DFT results

Within DFT (r2SCAN), tetragonal Ag(BF4)F in No. 85 is found to have a volume of the unit cell of 176.8 Å³, a number of formula units Z of 2 and a volume per atom of 12.63 Å³.

Within hybrid DFT (HSE06), trigonal Na2LiRhH6 in No. 164 is found to have a cell volume V of 116.4 Å³ and a number of formula units Z of 1.